trigonal Ge2 Lu2 Se5 (P-3m1, No. 164)
functional: r2SCAN+D4
net magnetic moment: 0.00 μB/formula unit

cubic scandium oxide (Ia-3, No. 206)
functional: PBE0
magnetic moment per formula unit: 0.00 μB

monoclinic Ba2 Hf3 O8 (C2/m, No. 12)
functional: DFT (r2SCAN)
total magnetic moment: 0.00 μB per formula unit

trigonal In1 K1 Te2 (P3m1, No. 156)
functional: r2SCAN+rVV10
net moment per formula unit: 0.00 μB

rhombohedral Al1 Ga1 O6 Zn3 (R3m, No. 160)
functional: DFT (r2SCAN)
total magnetic moment: 0.00 μB/formula unit

orthorhombic Np1 O6 Y2 (Immm, No. 71)
functional: r2SCAN+U
net magnetic moment: 0.00 μB per formula unit

monoclinic Ca6 Li1 Ni3 O12 (C2, No. 5)
functional: DFT (r2SCAN)
total magnetic moment: 0.00 μB/formula unit

rhombohedral sodium hexafluoroplumbate (Na$_{2}$PbF$_{6}$) (R-3, No. 148)
functional: r2SCAN+rVV10
total spin moment: 0.00 μB/formula unit

rhombohedral Mn2 Sb2 Sr3 Te2 (R-3m, No. 166)
functional: r2SCAN+rVV10
total magnetic moment: 0.00 μB/formula unit

tetragonal Bi1 Mn1 O4 (I4$_{1}$/amd, No. 141)
functional: HLE16
remark: other calculations of this phase find no net moment
magnetic moment per formula unit: 2.00 μB

orthorhombic Cu1 O6 Pb1 Pt2 (Cmmm, No. 65)
functional: PBEsol+SOC
total spin moment: 0.49 μB/formula unit

rhombohedral Co3 Ni3 Pd1 (R3, No. 146)
functional: LAK
remark: another spin order may be lower
net magnetic moment: 8.18 μB/formula unit

rhombohedral triniobium octabromide (Nb$_{3}$Br$_{8}$) (R-3m, No. 166)
functional: rev-vdW-DF2
net moment per formula unit: 0.00 μB

hexagonal Al2 Co1 Zr6 (P-62m, No. 189)
functional: DFT (r2SCAN)
remark: the magnetic order is undecided
total magnetic moment: 1.22 μB/formula unit

monoclinic gold(III) bromide (AuBr$_{3}$) (P2$_{1}$/c, No. 14)
functional: r2SCAN+rVV10
total spin moment per formula unit: 0.00 μB

monoclinic B2 Be2 O5 (C2, No. 5)
functional: DFT (r2SCAN)
net moment: 0.00 μB/formula unit